{"formula": "ordered Ge0.7Si0.3", "sg": "R3m", "xc": "DFT-LDA", "unit cell volume (hexagonal axes, 30 atoms) [Å³]": 632.3}
{"formula": "YIn2AlN4", "sg": "Pm", "xc": "DFT (r2SCAN)", "unit cell volume [Å³]": 117.4, "number of atoms in the cell": 8, "volume per atom [Å³]": 14.68}
{"formula": "Nb4Pd4Si3Ge", "sg": "Pm", "xc": "DFT (r2SCAN)", "unit-cell volume (12 atoms) [Å³]": 183.2}
{"formula": "AlGaP2", "sg": "P-4m2", "xc": "DFT-LDA", "unit cell volume [Å³]": 80.32, "number of formula units Z": 1}
{"formula": "lithium trivanadate (LiV3O8)", "sg": "P21/m", "xc": "optB88-vdW", "unit cell volume [Å³]": 271.0, "number of atoms in the cell": 24}
{"formula": "AuCrTiMoO6", "sg": "Pmn21", "xc": "r2SCAN+U", "volume of the conventional unit cell (20 atoms) [Å³]": 267.6, "volume per atom [Å³]": 13.38}
{"formula": "Na2VBiO6", "sg": "R3", "xc": "DFT (PBEsol)", "unit cell volume (hexagonal axes, Z = 3) [Å³]": 385.6, "volume per atom [Å³]": 12.85}
{"formula": "Ba3Pt3F16", "sg": "P-1", "xc": "DFT (r2SCAN)", "volume of the unit cell (22 atoms) [Å³]": 338.8, "volume per atom [Å³]": 15.40}